Computed values

At the r2SCAN+rVV10 level, tetragonal ordered AgI0.25Br0.25Cl0.5 in I-4 shows a ΔE_f of -0.44 eV atom⁻¹.
According to r2SCAN+rVV10, Sr2GaSbTe5 in Cmc21 has a ΔE_f of -1.04 eV atom⁻¹.